First-principles data

Compound	Symmetry	Case	Theory	Remark	Result
orthorhombic ZnSiN2	Pna21	-	r2SCAN meta-GGA	-	bulk modulus 214 GPa
orthorhombic FNdSe	Cmme, orthorhombic	with the lattice vectors of NdTeF	GGA-PBEsol	-	magnetic moment per atom 0.0 Bohr magnetons per atom
triclinic C₄H₂N₃S₂	P-1, triclinic	-	r2SCAN+rVV10 shifted to the HSE06 gap	-	static index of refraction (electronic only) 2.66; clamped-ion dielectric permittivity ε(∞) 7.08; optical anisotropy Δn in the long-wavelength limit 0.596; birefringence at 589 nm 2.440; absorption threshold for vertical transitions at α = 1 μm⁻¹ 1.07 eV
orthorhombic Fe₂Ge	Pbcm, orthorhombic	nonmagnetic calculation	r2SCAN meta-GGA	-	ρ_calc 8.98 g cm⁻³; crystal binding energy relative to isolated atoms 3.86 eV atom⁻¹; D(EF) 1.724 per eV per atom
orthorhombic GaLa₃O₆	Cmc2₁, orthorhombic	-	HSE06 hybrid DFT	-	highest principal lattice thermal conductivity at room temperature from the Peierls–Boltzmann equation with the HSE06 hybrid functional 3.56 W/(m·K)
rhombohedral BaMg₂O₈V₂	R-3, rhombohedral	-	r2SCAN meta-GGA	-	energy separation ΔE to the next valence band 0.00 eV
cubic yttria	Ia-3, cubic	Hf–N complex (Hf_Y–N_O)	r2SCAN meta-GGA	-	metastable transition level (3+/4+) above Ev 0.14 eV; metastable triple donor level (2+/3+) above Ev 0.65 eV; metastable double donor level (1+/2+) above Ev 0.47 eV
SrInGaF6	P312	-	r2SCAN meta-GGA	-	distance between the nearest gallium and fluorine atoms 1.91 Å; distance between the nearest strontium and fluorine atoms 2.42 Å; distance between the nearest indium and fluorine atoms 2.77 Å
orthorhombic hafnia	Pca2₁, orthorhombic	Ca incorporated on the Hf sublattice	r2SCAN with HSE06 band edges	further charges may be stable	double acceptor level (2-/1-) above Ev 1.10 eV; double acceptor level (2-/1-) below Ec 4.98 eV
orthorhombic Pd₅Rh	Cmmm, orthorhombic	-	r2SCAN meta-GGA	-	magnetic moment per atom 0.6 Bohr magnetons per atom
tetragonal Fe₅Ir	P4/mmm, tetragonal	-	r2SCAN meta-GGA	-	reflectance trough wavelength 470 nm; minimum reflectance of the dip 51 %
monoclinic NpO₅S	C2/c, monoclinic	-	r2SCAN+U	-	distance between the nearest sulfur and oxygen atoms 1.47 Å; distance between the nearest neptunium and oxygen atoms 2.08 Å
monoclinic B₂Cs₂Ga₂O₇	P2₁/c, monoclinic	-	r2SCAN meta-GGA	-	modulus of elasticity in shear 17.1 GPa; modulus of elasticity in tension 44.3 GPa; Poisson's ratio (μ) 0.29; ρ_calc 4.22 g cm⁻³; bulk modulus under hydrostatic loading 34.3 GPa; universal elastic anisotropy (AU) 0.90
Au2PdSn	P4/mmm	-	r2SCAN meta-GGA	-	avg. Bader charge (Au) -0.32 e; avg. Bader charge (Pd) -0.17 e; avg. Bader charge (Sn) 0.82 e
triclinic C₂₅H₂₈O₄	P1, triclinic	-	r2SCAN+rVV10	-	modulus of elasticity in shear 5.1 GPa; modulus of elasticity in tension 13.5 GPa; Poisson's ratio (μ) 0.33; ρ_calc 1.35 g cm⁻³; bulk modulus under hydrostatic loading 13.1 GPa; universal elastic anisotropy (AU) 3.7
tetragonal B₄Mo₅V	P4/m, tetragonal	-	r2SCAN meta-GGA	-	450 nm reflectance 52 %; 550 nm reflectance 54 %; 633 nm reflectance 59 %; 650 nm reflectance 60 %